Computed values

Within optB88-vdW, AlBN<sub>2</sub> (P-4m2) is found to have a unit cell volume of 32.65 Å³, a number of atoms in the cell of 4 and a volume per atom of 8.162 Å³.
Within PBE+U, Cs<sub>2</sub>MnCoF<sub>6</sub> (P4/mmm) is found to have a unit cell volume of 163.8 Å³, a number of formula units Z of 1 and a volume per atom of 16.38 Å³.
ScTi5Fe4Cu2 (I4/mmm) was studied in PBEsol, where its unit cell volume (24 atoms) equals 320.1 Å³ and its volume per atom equals 13.34 Å³.
LiGaSe<sub>2</sub> (Ibam) was studied in rev-vdW-DF2, where its unit cell volume (Z = 4) equals 354.8 Å³.